Simulation summary

Calculations on RbAgAu2Se2 (space group C2/m) with r2SCAN+rVV10 yield a formation enthalpy of -0.46 eV/atom.